Calculated properties

Crystal	Theory	Remark	Valence offset (film less substrate) [eV]	Conduction offset (film less substrate) [eV]
tetragonal Ba2OTe (001) covered by silicon carbide (100) (F-43m)	r²SCAN+rVV10 with HSE06 band edges	-	0.40	0.21
tetragonal InGaP2 (001) [zincblende (100)] covered by tetragonal lithium hydroxide (001)	r²SCAN+rVV10 with HSE06 band edges	-	-3.33	1.08
cubic hafnium oxide (111) covered by 6H silicon carbide (0001)B	r²SCAN+rVV10 with HSE06 band edges	-	1.96	-0.556
cubic indium arsenide (110) covered by cubic cadmium selenide (110), coincidence cell 2	r²SCAN+rVV10 with HSE06 band edges	this method missed its lab check	-0.90	0.20
tetragonal zirconia (100) covered by cubic strontium fluoride (111), coincidence cell 2	r²SCAN+rVV10 with HSE06 band edges	-	-2.62	0.755
I-42d CuBS2(101) on Ia-3 Lu2O3(110)	r²SCAN+rVV10 with HSE06 band edges	-	2.17	-0.814
Fm-3m K2S(110) on I-42d CuInSe2(101)	r²SCAN+rVV10 with HSE06 band edges	-	-1.30	1.31
P41212 MgAs4(100) on Pnma YScO3(100)	r²SCAN+rVV10 with HSE06 band edges	-	2.39	-2.51
double perovskite tricalcium tungstate (010) covered by tetragonal cadmium silicon arsenide (110)	r²SCAN+rVV10 with HSE06 band edges	-	3.27	0.107
P-4m2 AlInP2(100) [zincblende (110)] on I-42d ZnGeAs2(110)	r²SCAN+rVV10 with HSE06 band edges	not checked against measurements	-0.78	0.38
cubic potassium bromide (110) covered by trigonal MgO2H2 (0001)	r²SCAN+rVV10 with HSE06 band edges	-	-0.127	0.900
orthorhombic HfGeTe4 (010) covered by cubic magnesium aluminate (110)	r²SCAN+rVV10 with HSE06 band edges	-	-3.34	3.27